Computed values

According to r²SCAN, Ti2FeNi in Fm-3m has a states at the Fermi level of 1.13 per eV per atom.

According to r²SCAN, Sc3Pt4Al7 in C2/m has a states at the Fermi level of 0.44 per eV per atom.

At the r²SCAN level, Cu4Ag3Au2 in C2/m shows a states at the Fermi level of 0.27 per eV per atom.

According to r²SCAN, Ti2CoCu in Fm-3m has a states at the Fermi level of 0.44 per eV per atom.

According to r²SCAN, VNi9Si2 in P4/mmm has a states at the Fermi level of 0.39 per eV per atom.

According to r²SCAN, PrBe13 in Fm-3c has a states at the Fermi level of 0.19 per eV per atom.

At the r²SCAN level, Ni3Cu2Al2 in C2/m shows a states at the Fermi level of 0.49 per eV per atom.

At the r²SCAN level, La2Ni2In in Pbam shows a states at the Fermi level of 0.61 per eV per atom.

At the r²SCAN level, CeMg5Ru2 in P4_2/ncm shows a states at the Fermi level of 0.35 per eV per atom.

According to r²SCAN, Rh2MnIn in P4/mmm has a states at the Fermi level of 0.27 per eV per atom.

At the r²SCAN level, NiGaSn in F-43m shows a states at the Fermi level of 0.31 per eV per atom.

At the r2SCAN+rVV10 level, PdPt5Te12 in C2/m shows a states at the Fermi level of 0.37 per eV per atom.

According to r²SCAN, Ca2Co2As2N in C2/m has a states at the Fermi level of 0.38 per eV per atom.

At the r²SCAN level, Ir2NiGe in Fmmm shows a states at the Fermi level of 0.66 per eV per atom.

According to r²SCAN, Ti2Si2AsSe in P4mm has a states at the Fermi level of 0.34 per eV per atom.

According to r²SCAN, Ca2MgIr3 in P6_3/mmc has a states at the Fermi level of 0.90 per eV per atom.